Simulation summary

Q: What does r2SCAN meta-GGA give for Sr2PdScO6 (No. 14)?
A: The root-mean-square displacement of Sr along one axis at 0 K is 0.042 angstrom, the root-mean-square displacement of Pd along one axis at 0 K is 0.029 angstrom, the root-mean-square displacement of Sc along one axis at 0 K is 0.040 angstrom and the root-mean-square displacement of O along one axis at 0 K is 0.060 angstrom.

Q: What does r2SCAN+U give for Ca2CoNbO6 (No. 14)?
A: The root-mean-square displacement of Ca along one axis at 0 K is 0.048 angstrom, the root-mean-square displacement of Co along one axis at 0 K is 0.032 angstrom, the root-mean-square displacement of Nb along one axis at 0 K is 0.030 angstrom and the root-mean-square displacement of O along one axis at 0 K is 0.054 angstrom.

Task: estimate the r2SCAN+rVV10 result for K2VAs2 (No. 72).
Answer: root-mean-square displacement of K along one axis at 0 K 0.066 angstrom, root-mean-square displacement of V along one axis at 0 K 0.045 angstrom and root-mean-square displacement of As along one axis at 0 K 0.049 angstrom

Q: What does r2SCAN+U give for NiAl2GeO6 (No. 146)?
A: The root-mean-square displacement of Ni along one axis at 0 K is 0.037 angstrom, the root-mean-square displacement of Al along one axis at 0 K is 0.042 angstrom, the root-mean-square displacement of Ge along one axis at 0 K is 0.032 angstrom and the root-mean-square displacement of O along one axis at 0 K is 0.048 angstrom.

Task: estimate the r2SCAN meta-GGA result for BaSO4 (No. 62).
Answer: root-mean-square displacement of Ba along one axis at 0 K 0.040 angstrom, root-mean-square displacement of S along one axis at 0 K 0.045 angstrom and root-mean-square displacement of O along one axis at 0 K 0.067 angstrom

Task: estimate the r2SCAN meta-GGA result for SrPtAs (No. 194).
Answer: root-mean-square displacement of Sr along one axis at 0 K 0.044 angstrom, root-mean-square displacement of Pt along one axis at 0 K 0.036 angstrom and root-mean-square displacement of As along one axis at 0 K 0.046 angstrom

Task: estimate the r2SCAN meta-GGA result for AgScSe2 (No. 164).
Answer: root-mean-square displacement of Ag along one axis at 0 K 0.056 angstrom, root-mean-square displacement of Sc along one axis at 0 K 0.049 angstrom and root-mean-square displacement of Se along one axis at 0 K 0.043 angstrom

Q: What does r2SCAN meta-GGA give for NaBa3BiO6 (No. 167)?
A: The root-mean-square displacement of Na along one axis at 0 K is 0.065 angstrom, the root-mean-square displacement of Ba along one axis at 0 K is 0.036 angstrom, the root-mean-square displacement of Bi along one axis at 0 K is 0.027 angstrom and the root-mean-square displacement of O along one axis at 0 K is 0.063 angstrom.

Q: What does r2SCAN meta-GGA give for Pt5Al3 (No. 55)?
A: The root-mean-square displacement of Pt along one axis at 0 K is 0.031 angstrom and the root-mean-square displacement of Al along one axis at 0 K is 0.051 angstrom.

Task: estimate the r2SCAN meta-GGA result for BaYInO4 (No. 14).
Answer: root-mean-square displacement of Ba along one axis at 0 K 0.038 angstrom, root-mean-square displacement of Y along one axis at 0 K 0.036 angstrom, root-mean-square displacement of In along one axis at 0 K 0.032 angstrom and root-mean-square displacement of O along one axis at 0 K 0.060 angstrom

Q: What does r2SCAN meta-GGA give for TmRuSi (No. 62)?
A: The root-mean-square displacement of Tm along one axis at 0 K is 0.032 angstrom, the root-mean-square displacement of Ru along one axis at 0 K is 0.034 angstrom and the root-mean-square displacement of Si along one axis at 0 K is 0.047 angstrom.

Q: What does r2SCAN meta-GGA give for Be3(PO4)2·2H2O (No. 15)?
A: The root-mean-square displacement of Be along one axis at 0 K is 0.061 angstrom, the root-mean-square displacement of H along one axis at 0 K is 0.149 angstrom, the root-mean-square displacement of P along one axis at 0 K is 0.040 angstrom and the root-mean-square displacement of O along one axis at 0 K is 0.060 angstrom.

Task: estimate the r2SCAN+rVV10 result for BaLaAgTe2Se (No. 63).
Answer: root-mean-square displacement of Ag along one axis at 0 K 0.048 angstrom, root-mean-square displacement of Ba along one axis at 0 K 0.042 angstrom, root-mean-square displacement of La along one axis at 0 K 0.037 angstrom, root-mean-square displacement of Te along one axis at 0 K 0.040 angstrom and root-mean-square displacement of Se along one axis at 0 K 0.044 angstrom